Calculations on tetragonal In7Pd2Sc (space group #139) with r²SCAN yield a unscreened plasma energy of free electrons of 5.12 eV, a least unscreened plasma energy over polarisations of 4.09 eV, a lowest plasmon of 12.01 eV, a plasmonic quality −ε1/ε2 at 633 nm of 0.37, a sunlight absorbed by an opaque piece of 33 % and a daylight through a 10 nm film of 16 %. With HSE, we obtain for K2Ca6Si4O15 (space group P2/c) a calculated least direct gap of 6.66 eV and a calculated band gap with spin-orbit coupling of 6.66 eV. Calculations on monoclinic Zn2CdI5 (space group #12) with r2SCAN+rVV10 yield a shear modulus of 8 GPa and a Young's modulus of 21 GPa. With PBEsol+DMFT at 600 K with a fixed double counting, we obtain for Ti2W13Mn (space group R-3m) (double counting: fixed, bands: pbesol, kelvin: 600) a magnetic ions' share of the states at the poorer edge of the gap by DMFT, taken as 0 if there is no gap or a wide band sets it of 0.00 %. Calculations on orthorhombic WScO4 (space group #65) with r2SCAN+U yield a distance to the next valence band of its spin of 0.00 eV. Calculations on monoclinic BiCaBaF7 (space group #14) with r2SCAN+rVV10 yield a volume of 15 Å³ per atom. With r²SCAN, we obtain for tetragonal In4Au3MgSr2 (space group #115) a states at Fermi level with spin-orbit coupling of 0.49 per eV per atom. With GGA-PBEsol, we obtain for cubic Nb4Ba3O12 (space group #229) (temperature: 300) a share of the heat-carrying phonons' scattering that is by four-phonon collisions at 300 K by the Boltzmann equation in PBEsol of 3.5 % and a free path beyond which half of the heat is carried at 300 K by the Boltzmann equation in PBEsol of 21.1 nm. With r²SCAN, we obtain for tetragonal Cu3ErBa2O6 (space group #123) a mean phonon frequency of 263 cm-1, a Debye temperature of the mean phonon frequency of 505 K, a widest phonon gap of 0 cm-1, a zero point energy of 48.9 meV/atom and an isochoric specific heat at 298 K of 0.349 J/(g K). With rev-vdW-DF2, we obtain for the (100) monoclinic SnPt2Sr2 surface (space group #15) (d_slab = 9.8 Å) (remark: doubtful) a density of states within about 0.2 eV of the Fermi level of 0.388 states/eV per atom. With r²SCAN, we obtain for tetragonal BaO2 (space group I4/mmm) a compliances at 0 K (S11 + S12) of 5.57 1/TPa, a compliances at 0 K (S13) of -1.46 1/TPa and a compliances at 0 K (S33) of 8.14 1/TPa. Calculations on CaZnO2 (space group P3121) with r²SCAN yield an energy of formation of -2.3 eV per atom. With r²SCAN, we obtain for orthorhombic Nb5Ti5Si6 (space group #38) a density of states within about 0.4 eV of the Fermi level of 0.734 states/eV per atom. Calculations on monoclinic UCa3P4 (space group #13) with r²SCAN yield a mean Bader basin volume (Ca) of 13.9 Å³, a mean Bader basin volume (U) of 19.3 Å³ and a mean Bader basin volume (P) of 32.5 Å³. Calculations on monoclinic RhNiLa2O6 (space group #12) with r2SCAN+U yield a bulk modulus of 172 GPa. Calculations on monoclinic Mg2Ba3As4 (space group #12) with r2SCAN+rVV10 yield an elastic constant (C46) of 5.1 GPa.